DFT results

We ran DFT (r2SCAN) on cubic barium rhodium silver hydride (BaRhAgH<sub>6</sub>) (space group No. 216) and found that its unit cell volume is 434.2 Å³ and its number of atoms in the cell is 36.
When cubic intermetallic YGa<sub>3</sub> (space group No. 221) is calculated with DFT (PBEsol), the unit cell volume is 74.53 Å³ and the number of atoms in the cell is 4.
We ran HSE12s+SOC on orthorhombic intermetallic LaPd<sub>4</sub>Cu (space group No. 65) and found that its unit cell volume is 215.6 Å³, its number of formula units Z is 2 and its volume per atom is 17.96 Å³.
We ran DFT (r2SCAN) on orthorhombic sodium barium bromide (NaBaBr<sub>3</sub>) (space group No. 63) and found that its unit cell volume is 643.4 Å³, its number of formula units Z is 4 and its volume per atom is 32.17 Å³.
We ran PET-OMat-S (machine-learned potential) on tetragonal intermetallic FeCo<sub>5</sub>Li<sub>2</sub> (space group No. 139) and found that its unit cell volume (16 atoms) is 176.7 Å³.
When rhombohedral C2 Cr3 Hf1 N2 (space group No. 166) is calculated with HISS (remark: not the ground state; doubtful), the unit cell volume (hexagonal axes) is 239.6 Å³ and the number of atoms in the cell is 24.
When full-Heusler ScAu<sub>2</sub>Al is calculated with DFT (PBEsol), the unit cell volume (Z = 4) is 275.7 Å³.
We ran SCAN on Zn2N (space group P42/mnm) and found that its unit cell volume (6 atoms) is 74.67 Å³ and its volume per atom is 12.44 Å³.